First-principles data

1. CaGeO3 perovskite [Pnma]: DD-r2SCANH with spin-orbit coupling energy by which the lowest direct gap exceeds the band gap with the DD-r2SCANH functional 0.07 eV
2. Ba$_6$Ir$_2$In [Immm, No. 71]: r2SCAN number of 5p electrons per barium atom in filled states 6.0, occupied Ba 5p band centre relative to E$_F$ -14.06 eV, number of 5d electrons per iridium atom in filled states 8.7, occupied Ir 5d band centre relative to E$_F$ -1.85 eV, number of 5s electrons per indium atom in filled states 1.7, occupied In 5s band centre relative to E$_F$ -4.87 eV